Calculated properties

orthorhombic calcium titanium oxide; r²SCAN+U; ρ_calc 4.04 g/cm³; energy relative to competing phases -31 meV atom⁻¹ [measured: density 3.98 g/cm³ (perovskite)]